{"formula": "Ti₂RuAl", "sg": "#123", "xc": "DFT (r2SCAN)", "mean Bader charge (Ti) [e]": 1.16, "mean Bader charge (Ru) [e]": -1.74, "mean Bader charge (Al) [e]": -0.59}
{"formula": "VW₈", "sg": "#139", "xc": "DFT (r2SCAN)", "mean Bader charge (V) [e]": 0.86, "mean Bader charge (W) [e]": -0.11}
{"formula": "TlPbO(AsO₄)", "sg": "#15", "xc": "DFT (r2SCAN)", "mean Bader charge (Tl) [e]": 1.70, "mean Bader charge (Pb) [e]": 1.51, "mean Bader charge (As) [e]": 2.78, "mean Bader charge (O) [e]": -1.20}
{"formula": "Ca₂TiTaN₄", "sg": "#10", "xc": "DFT (r2SCAN)", "mean Bader charge (Ca) [e]": 1.38, "mean Bader charge (Ti) [e]": 1.98, "mean Bader charge (Ta) [e]": 2.45, "mean Bader charge (N) [e]": -1.80}
{"formula": "Sr2CoMoO6", "sg": "P21/c", "xc": "r2SCAN+U", "mean Bader charge (Sr) [e]": 1.64, "mean Bader charge (Co) [e]": 1.45, "mean Bader charge (Mo) [e]": 2.88, "mean Bader charge (O) [e]": -1.27}
{"formula": "La₂SiTe", "sg": "#166", "xc": "r2SCAN+rVV10", "mean Bader charge (La) [e]": 1.57, "mean Bader charge (Si) [e]": -1.86, "mean Bader charge (Te) [e]": -1.29}
{"formula": "Cs₂CaCl₄", "sg": "#139", "xc": "r2SCAN+rVV10", "mean Bader charge (Cs) [e]": 0.87, "mean Bader charge (Ca) [e]": 1.58, "mean Bader charge (Cl) [e]": -0.83}
{"formula": "YPdCu₄", "sg": "#216", "xc": "DFT (r2SCAN)", "mean Bader charge (Y) [e]": 1.70, "mean Bader charge (Pd) [e]": -0.70, "mean Bader charge (Cu) [e]": -0.25}
{"formula": "La₂TaPt₃Si₄", "sg": "#115", "xc": "DFT (r2SCAN)", "mean Bader charge (La) [e]": 1.59, "mean Bader charge (Ta) [e]": 1.00, "mean Bader charge (Pt) [e]": -1.79, "mean Bader charge (Si) [e]": 0.29}
{"formula": "SrMg2Zn2Ga2", "sg": "R-3m", "xc": "DFT (r2SCAN)", "mean Bader charge (Sr) [e]": 1.37, "mean Bader charge (Mg) [e]": 1.47, "mean Bader charge (Zn) [e]": -0.61, "mean Bader charge (Ga) [e]": -1.54}
{"formula": "C14H12BF2NO2", "sg": "Cc", "xc": "r2SCAN+rVV10", "mean Bader charge (C) [e]": 0.17, "mean Bader charge (H) [e]": 0.08, "mean Bader charge (B) [e]": 2.45, "mean Bader charge (O) [e]": -1.27, "mean Bader charge (N) [e]": -1.53, "mean Bader charge (F) [e]": -0.86}
{"formula": "Y₅Ni₆", "sg": "#65", "xc": "DFT (r2SCAN)", "mean Bader charge (Y) [e]": 1.54, "mean Bader charge (Ni) [e]": -1.29}
{"formula": "Sc2GaGe", "sg": "Amm2", "xc": "DFT (r2SCAN)", "mean Bader charge (Sc) [e]": 1.49, "mean Bader charge (Ga) [e]": -1.30, "mean Bader charge (Ge) [e]": -1.68}
{"formula": "Sc₄NiPt₂Zn", "sg": "#166", "xc": "DFT (r2SCAN)", "mean Bader charge (Sc) [e]": 1.60, "mean Bader charge (Ni) [e]": -1.13, "mean Bader charge (Pt) [e]": -2.26, "mean Bader charge (Zn) [e]": -0.74}
{"formula": "SrMg11", "sg": "I41/amd", "xc": "DFT (r2SCAN)", "mean Bader charge (Sr) [e]": 1.33}
{"formula": "La₂MnInSe₅", "sg": "#36", "xc": "r2SCAN+rVV10", "mean Bader charge (La) [e]": 1.83, "mean Bader charge (Mn) [e]": 1.02, "mean Bader charge (In) [e]": 0.84, "mean Bader charge (Se) [e]": -1.11}